Fm-3m PbF2(111)/Pnma Bi2S3(100) heterostructure; r²SCAN+rVV10 with HSE06 band edges; valence offset (film less substrate): -1.52 eV; conduction offset (film less substrate): 2.28 eV
I4/mmm Ba2ZrO4(110)/P3_221 SiO2(10-10) heterostructure; r²SCAN+rVV10 with HSE06 band edges; valence offset (film less substrate): 1.10 eV; conduction offset (film less substrate): -2.15 eV
I4_1/amd TbPO4(100)/I4/mcm BaTe2(101) heterostructure; r²SCAN+rVV10 with HSE06 band edges (remark: 4f levels left out); valence offset (film less substrate): -3.80 eV; conduction offset (film less substrate): 3.03 eV
Fddd Ag2SO4(011)/F-43m VFeSb(110) heterostructure; r²SCAN+rVV10 with HSE06 band edges; valence offset (film less substrate): -2.40 eV; conduction offset (film less substrate): -0.680 eV
F-43m AlSb(100)/F-43m GaSb(100) heterostructure, coincidence cell 2; HSE06; valence offset (film less substrate): -0.45 eV; vs experiment: the interface of GaSb with AlSb: valence band offset 0.4 eV (GaSb's edge is the higher, 300 K)
Fm-3m PbSe(110) on F-43m GaN(110); r²SCAN+rVV10 with HSE06 band edges; valence offset (film less substrate): 1.55 eV
R-3c AlF3(01-12)/P3_121 GeO2(10-11) heterostructure; r²SCAN+rVV10 with HSE06 band edges; valence offset (film less substrate): -2.05 eV; conduction offset (film less substrate): 3.26 eV
Pm-3m SrZrO3(100)/P-6m2 InSe(0001) heterostructure; r²SCAN+rVV10 with HSE06 band edges; valence offset (film less substrate): -0.469 eV; conduction offset (film less substrate): 3.28 eV
Fm-3m HfO2(110)/Fd-3m Gd2Sn2O7(110) heterostructure; r²SCAN+rVV10 with HSE06 band edges (remark: 4f levels left out); valence offset (film less substrate): 0.664 eV; conduction offset (film less substrate): 1.54 eV
P42/mnm SnO2(100) on I4/mmm SrO2(001); r²SCAN+rVV10 with HSE06 band edges; valence offset (film less substrate): -2.39 eV; conduction offset (film less substrate): -4.24 eV
Pmn2_1 AgCd2GaS4(110)/P6_3mc ZnO(10-10) heterostructure; r²SCAN+rVV10 with HSE06 band edges; valence offset (film less substrate): 0.87 eV; conduction offset (film less substrate): 0.57 eV
P213 FeSi(110) on Cmc21 Rb2S3(100); r²SCAN+rVV10 with HSE06 band edges; valence offset (film less substrate): 0.27 eV; conduction offset (film less substrate): -0.67 eV